DFT (r2SCAN) run on PuWB4 [Pbam] finished: heat of formation = -0.54 eV atom⁻¹